Computed values

crystal, symmetry, theory, result
AlRuNi₂C, No. 123, hybrid DFT (HSE06), volume of the unit cell (Z = 1) 55.38 Å³
Al₄AsSb₃, No. 25, hybrid DFT (HSE06), volume of the unit cell 221.0 Å³; number of atoms in the cell 8; volume per atom 27.63 Å³
Ca3Sc2Os, P4/mmm, r²SCAN+SOC, volume of the unit cell (Z = 1) 171.7 Å³
C4H7BrINSe2, Cc, DFT (r2SCAN), volume of the unit cell 982.6 Å³; number of atoms in the cell 64
CsInWO₄Br₂, No. 12, hybrid DFT (HSE06), volume of the unit cell 906.8 Å³; number of atoms in the cell 36
WMoPt2, I4/mmm, DFT (r2SCAN), volume of the unit cell 121.7 Å³; number of formula units Z 2
Cd₂Mg₃Se₂Te₃, No. 8, DFT (PBE), volume of the unit cell 643.3 Å³; number of formula units Z 2; volume per atom 32.16 Å³
CdHg₂Zn₂Se₅, No. 160, vdW-DF3-opt2, volume of the unit cell (hexagonal axes) 802.8 Å³; number of formula units Z 3